Calculated properties

| compound | space group | functional | remark | spin contribution to the Fe magnetic moment [Bohr magnetons] |
|---|---|---|---|---|
| beta-iron disilicide | - | BLYP | - | 0.00 |
| CaFe4Sb12 | Im-3 | PBE+U | - | 2.45 |
| rhombohedral LuFe₂O₄ | R-3m | optB88-vdW | - | 3.34 |
| perovskite dysprosium orthoferrite | - | revPBE+D3 | 4f moments left out | 3.54 |